Simulation summary

Task: estimate the r2SCAN result for Hf2Ni2AlSb in I-42d.
Answer: mean longitudinal polar phonon 32 meV

Task: estimate the r2SCAN result for perovskite calcium zirconium sulfide.
Answer: mean longitudinal polar phonon 39 meV

Q: What does r2SCAN give for hexagonal SnCuLa3S7 in P63?
A: The mean longitudinal polar phonon is 30 meV.

Q: What does r2SCAN give for orthorhombic AgNa3O2 in Ibam?
A: The mean longitudinal polar phonon is 51 meV.

Task: estimate the r2SCAN+rVV10 and r2SCAN result for orthorhombic YAsS3 in Ama2.
Answer: mean longitudinal polar phonon 37 meV

Q: What does r2SCAN+rVV10 and r2SCAN give for trigonal Mo2WSe2S4 in P3m1?
A: The mean longitudinal polar phonon is 37 meV.

Task: estimate the r2SCAN result for Al2SiSe in I-42d.
Answer: mean longitudinal polar phonon 41 meV

Q: What does r2SCAN give for trigonal In4Sc2O9 in P-3c1?
A: The mean longitudinal polar phonon is 74 meV.

Task: estimate the r2SCAN+rVV10 and r2SCAN result for orthorhombic SiSeS in Ima2.
Answer: mean longitudinal polar phonon 60 meV

Q: What does r2SCAN give for orthorhombic LiInC2N4 in Pbcn?
A: The mean longitudinal polar phonon is 53 meV.

Q: What does r2SCAN give for rhombohedral GaScZn3O6 in R3m?
A: The mean longitudinal polar phonon is 70 meV.

Task: estimate the r2SCAN result for tetragonal TaScPtO6 in P42nm.
Answer: mean longitudinal polar phonon 73 meV

Task: estimate the r2SCAN result for tetragonal BaGe2P2 in P42mc.
Answer: mean longitudinal polar phonon 22 meV

Q: What does r2SCAN give for rhombohedral Zn4NaAs3 in R-3m?
A: The mean longitudinal polar phonon is 18 meV.

Task: estimate the r2SCAN+rVV10 and r2SCAN result for orthorhombic ZnSrBaP2 in Cmc21.
Answer: mean longitudinal polar phonon 31 meV